First-principles data

r²SCAN+rVV10 predicts that Li$_{2}$Sn(OH)$_{6}$·2H$_{2}$O (space group P2$_{1}$/c) has an average Bader volume of Li of 3.0 Å³, an average Bader volume of Sn of 10.0 Å³, an average Bader volume of O of 16.3 Å³ and an average Bader volume of H of 1.7 Å³.